* MnPb<sub>2</sub>Br<sub>6</sub> [C2/m]: r2SCAN+U+rVV10 ΔE<sub>hull</sub> 23 meV/atom, density ρ 5.87 g/cc, energy of formation including the spin-orbit interaction -1.037 eV per atom
* TiCrMnO<sub>6</sub> [P4<sub>2</sub>nm]: r2SCAN+U ΔE<sub>hull</sub> 37 meV/atom, density ρ 4.75 g/cc
* CoAgF<sub>5</sub> [C2/c]: r2SCAN+U ΔE<sub>hull</sub> 5 meV/atom, density ρ 4.54 g/cc
* InZnBiS<sub>4</sub> [Imma]: r2SCAN meta-GGA ΔE<sub>hull</sub> 71 meV/atom, cohesive energy per atom 3.21 eV per atom, density ρ 5.27 g/cc, energy of formation including the spin-orbit interaction -0.588 eV per atom
* Ag<sub>2</sub>Sr<sub>2</sub>TeSeF<sub>2</sub> [P4mm]: r2SCAN meta-GGA ΔE<sub>hull</sub> 17 meV/atom, cohesive energy per atom 4.19 eV per atom, density ρ 6.15 g/cc, energy of formation including the spin-orbit interaction -2.202 eV per atom
* VUCsCl<sub>6</sub> [P312]: r2SCAN+U+rVV10 ΔE<sub>hull</sub> 101 meV/atom, density ρ 3.42 g/cc, energy of formation including the spin-orbit interaction -1.951 eV per atom
* C<sub>11</sub>H<sub>17</sub>NO<sub>9</sub>Zn [P1]: r2SCAN+rVV10 ΔE<sub>hull</sub> 110 meV/atom, cohesive energy per atom 4.67 eV per atom, density ρ 1.74 g/cc
* PaSc<sub>3</sub>Na<sub>3</sub>Se<sub>8</sub> [R-3m]: r2SCAN+rVV10 ΔE<sub>hull</sub> 29 meV/atom, cohesive energy per atom 4.74 eV per atom, density ρ 4.78 g/cc, energy of formation including the spin-orbit interaction -1.776 eV per atom
* Sr<sub>3</sub>SbAs [P2<sub>1</sub>/c]: r2SCAN+rVV10 ΔE<sub>hull</sub> 34 meV/atom, cohesive energy per atom 3.61 eV per atom, density ρ 4.35 g/cc, energy of formation including the spin-orbit interaction -1.274 eV per atom
* Tc<sub>2</sub>RbCsO<sub>8</sub> [R-3m]: r2SCAN meta-GGA ΔE<sub>hull</sub> 19 meV/atom, cohesive energy per atom 4.89 eV per atom, density ρ 3.79 g/cc
* PuKRbCl<sub>6</sub> [P-31c]: r2SCAN+rVV10 ΔE<sub>hull</sub> 40 meV/atom, cohesive energy per atom 3.72 eV per atom, density ρ 3.11 g/cc, energy of formation including the spin-orbit interaction -2.250 eV per atom
* IrK<sub>2</sub>Cs<sub>2</sub>O<sub>4</sub> [C2/m]: r2SCAN meta-GGA ΔE<sub>hull</sub> 5 meV/atom, cohesive energy per atom 3.76 eV per atom, density ρ 5.10 g/cc, energy of formation including the spin-orbit interaction -1.367 eV per atom
* CaSrSe<sub>2</sub> [P6<sub>3</sub>/mmc]: r2SCAN+rVV10 ΔE<sub>hull</sub> 62 meV/atom, cohesive energy per atom 4.69 eV per atom, density ρ 4.23 g/cc
* Lu<sub>2</sub>BaO<sub>4</sub> [Fd-3m]: r2SCAN meta-GGA ΔE<sub>hull</sub> 45 meV/atom, cohesive energy per atom 6.68 eV per atom, density ρ 7.81 g/cc
* NaK<sub>2</sub>BP<sub>2</sub> [C2/m]: r2SCAN+rVV10 ΔE<sub>hull</sub> 0.0 meV/atom, cohesive energy per atom 3.26 eV per atom, density ρ 1.81 g/cc
* ZrTl<sub>2</sub>Si<sub>3</sub>O<sub>9</sub> [P6<sub>3</sub>/m]: r2SCAN meta-GGA ΔE<sub>hull</sub> 0.0 meV/atom, cohesive energy per atom 6.07 eV per atom, density ρ 5.53 g/cc, energy of formation including the spin-orbit interaction -2.749 eV per atom
* CsAg2SbSe4 [I222]: r2SCAN+rVV10 ΔE<sub>hull</sub> 44 meV/atom, cohesive energy per atom 3.03 eV per atom, density ρ 5.23 g/cc, energy of formation including the spin-orbit interaction -0.439 eV per atom
* SnPb<sub>2</sub>S<sub>3</sub> [Imm2]: r2SCAN+rVV10 ΔE<sub>hull</sub> 35 meV/atom, cohesive energy per atom 3.74 eV per atom, density ρ 6.80 g/cc, energy of formation including the spin-orbit interaction -0.509 eV per atom
* molybdenum(VI) oxide [Pm-3m]: r2SCAN meta-GGA ΔE<sub>hull</sub> 116 meV/atom, cohesive energy per atom 5.49 eV per atom, density ρ 4.39 g/cc; vs measured: MoO3 (Pnma): density 4.7 g/cm³ (298 K); MoO3 (orthorhombic, Pnma): cohesive energy 2136 kJ/mol (atomization energy at 0 K)
* La3AsS6 [Cmc21]: r2SCAN+rVV10 ΔE<sub>hull</sub> 69 meV/atom, cohesive energy per atom 5.32 eV per atom, density ρ 4.20 g/cc
* Li<sub>4</sub>SeS [I4<sub>1</sub>/amd]: r2SCAN meta-GGA ΔE<sub>hull</sub> 6 meV/atom, cohesive energy per atom 3.43 eV per atom, density ρ 2.32 g/cc
* Pb<sub>2</sub>TlNaI<sub>6</sub> [R3]: r2SCAN+rVV10 ΔE<sub>hull</sub> 47 meV/atom, cohesive energy per atom 2.68 eV per atom, density ρ 5.45 g/cc, energy of formation including the spin-orbit interaction -0.764 eV per atom
* Na2InGaO4 [P2/m]: r2SCAN meta-GGA ΔE<sub>hull</sub> 42 meV/atom, cohesive energy per atom 4.27 eV per atom, density ρ 5.40 g/cc
* BaSr4Pd [C2/c]: r2SCAN meta-GGA ΔE<sub>hull</sub> 11 meV/atom, cohesive energy per atom 2.46 eV per atom, density ρ 3.32 g/cc
* PuRbCsBr<sub>6</sub> [P-31c]: r2SCAN+rVV10 ΔE<sub>hull</sub> 77 meV/atom, cohesive energy per atom 3.37 eV per atom, density ρ 4.04 g/cc, energy of formation including the spin-orbit interaction -1.799 eV per atom
* Tb<sub>2</sub>LaRb<sub>3</sub>Se<sub>6</sub> [C2/m]: r2SCAN+rVV10 (remark: 4f levels left out) ΔE<sub>hull</sub> 5 meV/atom, density ρ 5.23 g/cc
* BiNa<sub>2</sub>RbF<sub>6</sub> [R3]: r2SCAN meta-GGA ΔE<sub>hull</sub> 16 meV/atom, cohesive energy per atom 3.87 eV per atom, density ρ 4.62 g/cc, energy of formation including the spin-orbit interaction -2.773 eV per atom
* BaGaO<sub>4</sub>B [Pccn]: r2SCAN meta-GGA ΔE<sub>hull</sub> 2 meV/atom, cohesive energy per atom 5.88 eV per atom, density ρ 4.26 g/cc
* LiAlSi2O6 [P21/c]: r2SCAN meta-GGA ΔE<sub>hull</sub> 7 meV/atom, cohesive energy per atom 6.18 eV per atom, density ρ 3.20 g/cc; vs measured: LiAlSi2O6 (spodumene, C2/c): density 3.18 g/cm³ (specific gravity)
* ZrSc<sub>2</sub>Li<sub>2</sub>S<sub>6</sub> [C2/m]: r2SCAN meta-GGA ΔE<sub>hull</sub> 9 meV/atom, cohesive energy per atom 5.10 eV per atom, density ρ 2.96 g/cc
* Dy6SeO12 [R-3]: r2SCAN meta-GGA (remark: 4f levels left out) ΔE<sub>hull</sub> 7 meV/atom, density ρ 8.29 g/cc
* RbAg2PSeS3 [Cm]: r2SCAN meta-GGA ΔE<sub>hull</sub> 6 meV/atom, cohesive energy per atom 3.22 eV per atom, density ρ 4.36 g/cc